Calculated properties

r2SCAN+U+rVV10 shifted to the HSE06 gap run on F5HMn in C2/c finished: onset of direct absorption at 1 per μm = 3.50 eV, calculated onset above band gap = 0.35 eV, onset of direct absorption at 10 per μm = 5.33 eV, direct absorption at 589 nm = 0.00 per μm, efficiency of an ideal solar cell 0.5 μm thick by direct absorption = 1.1 %
r2SCAN+rVV10 run on CaCl10Ra4 in I4/m finished: formation energy = -2.89 eV/atom
r2SCAN+rVV10 shifted to the HSE06 gap run on CsLiSiP2 in C2/m finished: refractive index at long wavelengths = 2.54, electronic permittivity = 6.47, refractive index at 589 nm = 2.68, birefringence at long wavelengths = 0.194, birefringence at 589 nm = 0.162, onset of direct absorption at 1 per μm = 1.46 eV
r2SCAN shifted to the HSE06 gap run on F6GaIn2Li in Fm-3m finished: onset of direct absorption at 10 per μm = 4.13 eV, direct absorption at 589 nm = 0.00 per μm, efficiency of an ideal solar cell 0.5 μm thick by direct absorption = 0.0 %
DFT-HSE06 run on KLaLi2Sb2 in P-3m1 finished: calculated band gap = 1.09 eV
r2SCAN+rVV10 run on Ba8RhN2 in C2/m finished: density = 3.78 g/cm³
DFT-r2SCAN run on Bi2CuO4 in P4/ncc finished: distance to the next valence band of its spin = 0.10 eV
DFT-r2SCAN run on Au3Ca2Ga4Sn in P-4m2 (remark: metallic, and in good metals electrons carry most of the heat) finished: bulk over shear modulus = 3.57, longitudinal sound speed = 3.54 km/s, transverse sound speed = 1.60 km/s, mean sound speed = 1.80 km/s, Debye temperature = 195 K, minimum lattice thermal conductivity = 0.49 W/(m K)
DFT-r2SCAN run on Al4GaZn4 in I4/mmm finished: wavelength (dip in reflectance) = 690 nm, reflectance (dip in reflectance) = 76 %
DFT-r2SCAN run on Ca2GaRh5Si2 in P4/mbm finished: mean interband ε2 from 800 to 2500 nm = 30
r2SCAN with HSE06's shift run on a-Ge0.32Si0.29Te0.39 (remark: a learned potential made the glass; this method failed a lab check: Tauc gap, between like materials) finished: calculated Tauc gap = 0.658 eV
DFT-PBEsol run on HfIn7Pt12 in P3m1, far pair (remark: doubtful: the reference from which the result counts may be unsound) finished: interaction energy of the pair (negative for attraction) = -0.581 eV